DFT results

- rhombohedral Li₆Cu₈Cd₁₅ in R3̄m: DFT (LDA) unit-cell volume (hexagonal axes) 1318 Å³, number of atoms in the cell 87
- IrZn2Sb in P21/c: r²SCAN+rVV10 conventional cell volume (Z = 4) 286.6 Å³
- monoclinic SrLu₂HfO₆ in P2₁: DFT (r2SCAN) volume of the conventional unit cell (Z = 2) 270.8 Å³
- hexagonal RbAs₄N₃O₆ in P6/mmm: DFT (LDA) cell volume (Z = 1) 220.6 Å³
- hexagonal Nb₃AlN₂ in P6₃/mmc: hybrid DFT (HSE06) unit cell volume 155.1 Å³, number of formula units Z 2, volume per atom 12.93 Å³
- trigonal TlLuW₂O₈ in P3̄m1: DFT (r2SCAN) cell volume (12 atoms) 229.8 Å³, volume per atom 19.15 Å³
- hcp Y: DFT (r2SCAN) cell volume V 66.82 Å³, number of atoms in the cell 2
- triclinic TiCCl₄F₄ in P1̄: r²SCAN+rVV10 conventional cell volume 372.6 Å³, number of atoms in the cell 20, volume per atom 18.63 Å³
- trigonal SrMg₂Cl₆ in P3̄1m: DFT (r2SCAN) unit-cell volume 227.8 Å³, number of atoms in the cell 9
- tetragonal CrNi₆Ga in P4/mmm: DFT (r2SCAN) cell volume V (Z = 1) 87.76 Å³
- rhombohedral BiSbTe₃ in R3m: PBE+D3(BJ) cell volume V (hexagonal axes, 15 atoms) 488.3 Å³, volume per atom 32.55 Å³
- orthorhombic CsSnI₃ in Pnma: r²SCAN+rVV10 (remark: it relaxed far from the starting structure) unit cell volume 910.8 Å³, number of atoms in the cell 20
- monoclinic MgHf₄Ti₇N₁₂ in P2/m: DFT (r2SCAN) volume of the conventional unit cell 246.7 Å³, number of formula units Z 1, volume per atom 10.28 Å³
- monoclinic PtAs₂ in C2/c: PET-OMAD-S (machine-learned potential) cell volume (12 atoms) 239.0 Å³
- orthorhombic In₃PAs₂ in Pmm2: N12 cell volume V (12 atoms) 323.8 Å³, volume per atom 26.98 Å³
- GaAl2BN4 in I-4: DFT (LDA) unit cell volume 146.9 Å³, number of formula units Z 2, volume per atom 9.180 Å³
- hexagonal HCaOCl in P6₃mc: SevenNet-0 (machine-learned potential) volume of the unit cell 131.6 Å³, number of atoms in the cell 8, volume per atom 16.46 Å³
- tetragonal Sc₃PtNi₂ in P4/mmm: DFT (r2SCAN) unit cell volume 97.91 Å³, number of formula units Z 1
- tetragonal ZnSb₂ in P4₃2₁2: hybrid DFT (HSE06) unit-cell volume 756.2 Å³, number of formula units Z 8
- Hf4C3 in R-3m: DFT (r2SCAN) volume of the conventional unit cell (hexagonal axes) 298.6 Å³, number of atoms in the cell 21
- ilmenite-type MgSnO3 in R-3: rigid-ion Morse (force field) conventional cell volume (hexagonal axes) 343.6 Å³, number of atoms in the cell 30
- orthorhombic KSnCl₃ in Cmc2₁: DFT (r2SCAN) cell volume V (Z = 4) 608.6 Å³
- tetragonal Sr₂PdIn₈ in P4/mmm: DFT (r2SCAN) volume of the conventional unit cell (11 atoms) 286.6 Å³
- tetragonal LaFeGa₅ in P4/mmm: TM (remark: not the ground state; doubtful) unit cell volume (Z = 1) 126.7 Å³
- cubic Ba₂ZrNbO₆ in Fm3̄m: DFT (PBEsol) conventional cell volume 561.7 Å³, number of atoms in the cell 40, volume per atom 14.04 Å³
- tetragonal Y₂Cu₄As₅ in I4/mmm: DFT (r2SCAN) unit cell volume (22 atoms) 390.8 Å³, volume per atom 17.76 Å³
- InAlAsSb in P3m1: DFT (PBEsol) unit-cell volume 114.8 Å³, number of atoms in the cell 4
- orthorhombic Rb₂CrBr₂Cl₂ in Cmce: r²SCAN+U+rVV10 volume of the conventional unit cell 848.4 Å³, number of atoms in the cell 28
- tetragonal In₂Sc₂Zr in I4/mmm: DFT (r2SCAN) unit cell volume (Z = 2) 234.6 Å³
- orthorhombic InBrCl₂ in Fddd: r²SCAN+rVV10 unit-cell volume 1786 Å³, number of formula units Z 16
- tetragonal NiRu₂Zn in P4/mmm: revPBE cell volume V 53.54 Å³, number of atoms in the cell 4
- LuAlTe3 in C2/m: HSE06+D3 unit cell volume 626.6 Å³, number of atoms in the cell 20